First-principles data

With r2SCAN+D3(BJ)-ATM, we obtain for Hf2Se4IBr3 (P1) a volume of the conventional unit cell (10 atoms) of 289.2 Å³.